DFT results

KTaMoO6 [P3, no. 143] by r2SCAN -> avg. Bader charge (K) 0.90 e, avg. Bader charge (Ta) 2.94 e, avg. Bader charge (Mo) 2.84 e, avg. Bader charge (O) -1.11 e
ScGaO3 [P6_3/mmc, no. 194] by r2SCAN -> avg. Bader charge (Sc) 2.13 e, avg. Bader charge (Ga) 1.99 e, avg. Bader charge (O) -1.37 e
MgPtCuIn [F-43m] by r2SCAN -> avg. Bader charge (Mg) 1.62 e, avg. Bader charge (Pt) -1.76 e, avg. Bader charge (Cu) -0.30 e, avg. Bader charge (In) 0.45 e
Y3In3ZrSe8 [R-3m, no. 166] by r2SCAN+rVV10 -> avg. Bader charge (Y) 1.93 e, avg. Bader charge (In) 0.68 e, avg. Bader charge (Zr) 2.04 e, avg. Bader charge (Se) -1.23 e
TiNb2Se2S4 [R3m, no. 160] by r2SCAN+rVV10 -> avg. Bader charge (Ti) 1.63 e, avg. Bader charge (Nb) 1.75 e, avg. Bader charge (Se) -0.80 e, avg. Bader charge (S) -0.88 e
ScHf2AuN [P4/mmm, no. 123] by r2SCAN -> avg. Bader charge (Sc) 1.56 e, avg. Bader charge (Hf) 1.58 e, avg. Bader charge (Au) -2.62 e, avg. Bader charge (N) -2.09 e
Cs4HgSb2 [R-3m, no. 166] by r2SCAN+rVV10 -> avg. Bader charge (Cs) 0.71 e, avg. Bader charge (Hg) -0.50 e, avg. Bader charge (Sb) -1.16 e
Ba3Au4In4 [Immm, no. 71] by r2SCAN -> avg. Bader charge (Ba) 1.30 e, avg. Bader charge (Au) -1.10 e, avg. Bader charge (In) 0.12 e
ScMgNiRu [F-43m, no. 216] by r2SCAN -> avg. Bader charge (Sc) 1.48 e, avg. Bader charge (Mg) 1.56 e, avg. Bader charge (Ni) -1.18 e, avg. Bader charge (Ru) -1.86 e
Ba3Ag4Al4 [Cmcm] by r2SCAN -> avg. Bader charge (Ba) 1.19 e, avg. Bader charge (Ag) -1.53 e, avg. Bader charge (Al) 0.63 e
YPd2Al4 [Pnma, no. 62] by r2SCAN -> avg. Bader charge (Y) 1.56 e, avg. Bader charge (Pd) -3.17 e, avg. Bader charge (Al) 1.20 e
C10H13ClN2O4S [C2/m, no. 12] by r2SCAN+rVV10 -> avg. Bader charge (C) 0.27 e, avg. Bader charge (H) 0.19 e, avg. Bader charge (O) -1.30 e, avg. Bader charge (N) -1.48 e, avg. Bader charge (S) 3.27 e, avg. Bader charge (Cl) -0.24 e
RbNa2Au3As2 [R-3m, no. 166] by r2SCAN+rVV10 -> avg. Bader charge (Rb) 0.75 e, avg. Bader charge (Na) 0.84 e, avg. Bader charge (Au) -0.41 e, avg. Bader charge (As) -0.61 e
V2WAl [P4/mmm, no. 123] by r2SCAN -> avg. Bader charge (V) 0.51 e, avg. Bader charge (W) -1.09 e, avg. Bader charge (Al) 0.07 e
K5NaO2Cl2 [Amm2, no. 38] by r2SCAN+rVV10 -> avg. Bader charge (K) 0.80 e, avg. Bader charge (Na) 0.83 e, avg. Bader charge (O) -1.54 e, avg. Bader charge (Cl) -0.87 e
BaCuTiSe3 [Cmcm] by r2SCAN -> avg. Bader charge (Ba) 1.44 e, avg. Bader charge (Cu) 0.36 e, avg. Bader charge (Ti) 1.60 e, avg. Bader charge (Se) -1.13 e